Simulation summary

Crystal  Space group  Case  Method  Longest distance from P to its first shell of neighbours [Å]
NaP₃O₈  C2/m  -3% strain applied along the [001] axis  HSE06 hybrid DFT  1.696